DFT results

* YPd3AuB (P6/mmm): r2SCAN Y 4d partial density of states at the Fermi level per eV per Y atom 0.62, Pd 4d partial density of states at the Fermi level per eV per Pd atom 0.18, Au 5d partial density of states at the Fermi level per eV per Au atom 0.073, B 2p partial density of states at the Fermi level per eV per B atom 0.37